r²SCAN shifted to the HSE06 gap gives LiBaBiS3 (space group Pnma) a calculated onset above band gap of 0.22 eV, an onset of direct absorption at 10 per μm of 2.58 eV, a direct absorption at 589 nm of 0.00 per μm and an efficiency of an ideal solar cell 0.5 μm thick by direct absorption of 13.7 %.

r²SCAN+rVV10 shifted to the HSE06 gap gives Cs2Re2S5 (space group R-3c) a calculated onset above band gap of 0.11 eV, an onset of direct absorption at 10 per μm of 2.58 eV, a direct absorption at 589 nm of 0.88 per μm and an efficiency of an ideal solar cell 0.5 μm thick by direct absorption of 19.4 %.

r²SCAN+U shifted to the HSE06 gap gives Ca2LaMoO6 (space group P2_1/c) a calculated onset above band gap of 0.58 eV, an onset of direct absorption at 10 per μm of 2.06 eV, a direct absorption at 589 nm of 8.8 per μm and an efficiency of an ideal solar cell 0.5 μm thick by direct absorption of 8.5 %.

r²SCAN+rVV10 shifted to the HSE06 gap gives K2AuSb (space group Cmcm) a calculated onset above band gap of 0.39 eV, an onset of direct absorption at 10 per μm of 2.37 eV, a direct absorption at 589 nm of 3.4 per μm and an efficiency of an ideal solar cell 0.5 μm thick by direct absorption of 20.6 %.

r²SCAN+rVV10 shifted to the HSE06 gap gives CsCeAuTe3 (space group Cmcm) a calculated onset above band gap of 0.52 eV, an onset of direct absorption at 10 per μm of 1.75 eV, a direct absorption at 589 nm of 26 per μm and an efficiency of an ideal solar cell 0.5 μm thick by direct absorption of 18.8 %.

r²SCAN+rVV10 shifted to the HSE06 gap gives Rb2SmYSe4 (space group P2/m) (remark: 4f levels left out) a calculated onset above band gap of 0.65 eV, an onset of direct absorption at 10 per μm of 3.47 eV, a direct absorption at 589 nm of 0.00 per μm and an efficiency of an ideal solar cell 0.5 μm thick by direct absorption of 2.1 %.

r²SCAN shifted to the HSE06 gap + spin-orbit coupling gives Na2PbAt4 (space group Cmmm) a calculated onset above band gap of 0.04 eV, an onset of direct absorption at 10 per μm of 2.21 eV, a direct absorption at 589 nm of 3.3 per μm and an efficiency of an ideal solar cell 0.5 μm thick by direct absorption of 20.1 %.

r²SCAN+rVV10 shifted to the HSE06 gap gives NaPuCl5 (space group C2/c) a calculated onset above band gap of 0.36 eV, an onset of direct absorption at 10 per μm of 3.10 eV, a direct absorption at 589 nm of 0.00 per μm and an efficiency of an ideal solar cell 0.5 μm thick by direct absorption of 9.9 %.

r²SCAN+rVV10 shifted to the HSE06 gap predicts that Bi5Al3Cl12 (space group R-3c) has a calculated onset above band gap of 0.05 eV, an onset of direct absorption at 10 per μm of 2.52 eV, a direct absorption at 589 nm of 0.00 per μm and an efficiency of an ideal solar cell 0.5 μm thick by direct absorption of 11.9 %.

r²SCAN+rVV10 shifted to the HSE06 gap predicts that NaTl3Np2Te6 (space group C2/m) has a calculated onset above band gap of 0.23 eV, an onset of direct absorption at 10 per μm of 1.55 eV, a direct absorption at 589 nm of 20 per μm and an efficiency of an ideal solar cell 0.5 μm thick by direct absorption of 26.0 %.

r²SCAN+U shifted to the HSE06 gap predicts that Li2FeO3 (space group C2) has a calculated onset above band gap of 0.06 eV, an onset of direct absorption at 10 per μm of 2.28 eV, a direct absorption at 589 nm of 0.00 per μm and an efficiency of an ideal solar cell 0.5 μm thick by direct absorption of 17.4 %.

r²SCAN shifted to the HSE06 gap predicts that SrNb8O14 (space group Pbam) has a calculated onset above band gap of 0.02 eV, an onset of direct absorption at 10 per μm of 1.62 eV, a direct absorption at 589 nm of 31 per μm and an efficiency of an ideal solar cell 0.5 μm thick by direct absorption of 29.7 %.

r²SCAN+rVV10 shifted to the HSE06 gap gives CaDyCuTe3 (space group P2_1/m) (remark: 4f levels left out) a calculated onset above band gap of 0.89 eV, an onset of direct absorption at 10 per μm of 2.67 eV, a direct absorption at 589 nm of 1.8 per μm and an efficiency of an ideal solar cell 0.5 μm thick by direct absorption of 14.8 %.

r²SCAN+rVV10 shifted to the HSE06 gap predicts that HgTeCl (space group C2/m) has a calculated onset above band gap of 0.30 eV, an onset of direct absorption at 10 per μm of 2.30 eV and an efficiency of an ideal solar cell 0.5 μm thick by direct absorption of 23.4 %.

r²SCAN shifted to the HSE06 gap + spin-orbit coupling predicts that ZnBeTe2 (space group R3m) has a calculated onset above band gap of 0.66 eV, an onset of direct absorption at 10 per μm of 3.68 eV, a direct absorption at 589 nm of 0.00 per μm and an efficiency of an ideal solar cell 0.5 μm thick by direct absorption of 4.3 %.

r²SCAN+rVV10 shifted to the HSE06 gap predicts that Ba8As4Br3Cl (space group R-3m) has a calculated onset above band gap of 0.03 eV, an onset of direct absorption at 10 per μm of 2.45 eV, a direct absorption at 589 nm of 7.3 per μm and an efficiency of an ideal solar cell 0.5 μm thick by direct absorption of 27.1 %.

r²SCAN+rVV10 shifted to the HSE06 gap predicts that FrPd2S3 (space group R-3m) has a calculated onset above band gap of 0.04 eV, an onset of direct absorption at 10 per μm of 2.03 eV, a direct absorption at 589 nm of 19 per μm and an efficiency of an ideal solar cell 0.5 μm thick by direct absorption of 25.3 %.

r²SCAN+rVV10 shifted to the HSE06 gap predicts that LiAg2UCl8 (space group P2/m) has a calculated onset above band gap of 0.00 eV, an onset of direct absorption at 10 per μm of 2.00 eV, a direct absorption at 589 nm of 9.8 per μm and an efficiency of an ideal solar cell 0.5 μm thick by direct absorption of 26.9 %.

r²SCAN+rVV10 shifted to the HSE06 gap predicts that IrTe6I3 (space group R-3c) has a calculated onset above band gap of 0.00 eV, an onset of direct absorption at 10 per μm of 1.61 eV, a direct absorption at 589 nm of 33 per μm and an efficiency of an ideal solar cell 0.5 μm thick by direct absorption of 32.9 %.

r²SCAN+U shifted to the HSE06 gap predicts that Bi2ZnCoO6 (space group R3) has a calculated onset above band gap of 0.20 eV, an onset of direct absorption at 10 per μm of 1.12 eV, a direct absorption at 589 nm of 16 per μm and an efficiency of an ideal solar cell 0.5 μm thick by direct absorption of 20.3 %.

r²SCAN shifted to the HSE06 gap + spin-orbit coupling predicts that Bi2O3 (space group P-3m1) has a calculated onset above band gap of 0.48 eV, an onset of direct absorption at 10 per μm of 2.61 eV, a direct absorption at 589 nm of 0.00 per μm and an efficiency of an ideal solar cell 0.5 μm thick by direct absorption of 14.1 %.

r²SCAN+U shifted to the HSE06 gap predicts that CaYFe2O6 (space group Pmn2_1) has a calculated onset above band gap of 0.29 eV, an onset of direct absorption at 10 per μm of 1.63 eV and an efficiency of an ideal solar cell 0.5 μm thick by direct absorption of 24.3 %.

r²SCAN shifted to the HSE06 gap predicts that MnCr2TiSe6 (space group R3) has a calculated onset above band gap of 0.29 eV, an onset of direct absorption at 10 per μm of 0.91 eV, a direct absorption at 589 nm of 38 per μm and an efficiency of an ideal solar cell 0.5 μm thick by direct absorption of 13.4 %.

r²SCAN+rVV10 shifted to the HSE06 gap predicts that K2Se5S4 (space group P1) has a calculated onset above band gap of 0.13 eV, an onset of direct absorption at 10 per μm of 2.21 eV, a direct absorption at 589 nm of 8.7 per μm and an efficiency of an ideal solar cell 0.5 μm thick by direct absorption of 22.8 %.